DFT results

Calculations on Mn3InAl5 (P4/nmm) with r2SCAN yield a conventional cell volume (36 atoms) of 556.9 Å³. Calculations on ordered Mg0.5Hg0.5I2 (P-4m2) with PBE+D3 yield a cell volume V of 248.8 Å³ and a number of atoms in the cell of 6. Calculations on Li2IrIn (F-43m) with PBEsol yield a unit-cell volume (16 atoms) of 242.2 Å³. Calculations on Sr3Ni4Sb4 (I-43m) with r2SCAN yield a volume of the unit cell of 499.4 Å³, a number of formula units Z of 2 and a volume per atom of 22.70 Å³. Calculations on CsScZr2SbTe (P4mm) with r2SCAN yield a unit cell volume of 174.9 Å³ and a number of atoms in the cell of 6. Calculations on NbOBrI (C2) with MACE-MPA-0+D3(BJ) (machine-learned potential) yield a volume of the conventional unit cell of 418.4 Å³ and a number of atoms in the cell of 16. With LDA, we obtain for W3Ge2Si4 (C2/m) a unit cell volume (18 atoms) of 246.9 Å³. Calculations on Ce6HoO12 (R-3) with r2SCAN yield a volume of the unit cell (hexagonal axes, 57 atoms) of 867.5 Å³. With GFN1-xTB (tight binding), we obtain for AlB5N4P2 (P-6m2) a unit-cell volume (Z = 1) of 147.5 Å³ and a volume per atom of 12.29 Å³. With PET-OMAD-S (machine-learned potential), we obtain for C54 titanium digermanide (Fddd) a volume of the conventional unit cell of 371.7 Å³ and a number of atoms in the cell of 24. Calculations on B2 MgAu (Pm-3m) with r2SCAN yield a conventional cell volume (2 atoms) of 35.00 Å³. With PBEsol, we obtain for LiTiRhPb (F-43m) a volume of the unit cell (16 atoms) of 252.2 Å³. Calculations on Rb3KZn2Sn2 (Pm) with HSE06 yield a unit cell volume (8 atoms) of 315.4 Å³. Calculations on SrCa2MgBr8 (P2/m) with r²SCAN+rVV10 yield a cell volume (12 atoms) of 379.3 Å³. With PBEsol, we obtain for NbAs (niobium arsenide) (I4_1md) a conventional cell volume (8 atoms) of 137.5 Å³. Calculations on VMo2B2 (P4/mbm) with PBEsol yield a unit cell volume of 106.2 Å³ and a number of formula units Z of 2. Calculations on Mg3SSe2 (P3m1) with PBEsol yield a volume of the unit cell (Z = 1) of 149.4 Å³ and a volume per atom of 24.90 Å³. Calculations on V6RhPd (Pm-3) with optB88-vdW yield a unit cell volume of 109.1 Å³ and a number of formula units Z of 1. With r²SCAN+rVV10, we obtain for SrPd4Sb2 (I4/mcm) a cell volume V of 564.2 Å³ and a number of atoms in the cell of 28. Calculations on BeSc2P2S (P-6m2) with r2SCAN yield a cell volume of 127.9 Å³ and a number of formula units Z of 1. Calculations on ZrRuAl2 (F-43m) with PET-OMAD-S (machine-learned potential) yield a unit cell volume of 253.0 Å³, a number of atoms in the cell of 16 and a volume per atom of 15.81 Å³. With r2SCAN, we obtain for Sc4Ru3Au (P4/mmm) a conventional cell volume (Z = 1) of 135.3 Å³. With r2SCAN, we obtain for SrZnPd4 (Cmmm) a unit-cell volume of 218.7 Å³ and a number of atoms in the cell of 12. With vdW-DF2, we obtain for Ti4S3SeTe4 (P3m1) a unit cell volume of 319.2 Å³ and a number of atoms in the cell of 12.